Q: What does rVV10 give for Zr$_2$TiSe$_3$Te$_3$ (Cm)?
A: The unit cell volume is 501.5 Å³ and the number of atoms in the cell is 18.

Task: estimate the r2SCAN+U result for NiRuOF$_6$ (Cm).
Answer: unit cell volume (36 atoms) 501.5 Å³

Task: estimate the EAM (force field) result for TaPd$_6$Al (P4/mmm).
Answer: unit cell volume 123.6 Å³ and number of formula units Z 1

Task: estimate the DFT-PBEsol result for MnP-type iron monophosphide.
Answer: unit cell volume (Z = 4) 87.74 Å³